[revTPSS] AgInSTe in I2_12_12_1, no. 24 (remark: doubtful: it includes the strain energy of another functional's geometry): enthalpy of mixing ΔH_mix from the I-42d end members AgInTe2 and AgInS2 = 24.60 meV per atom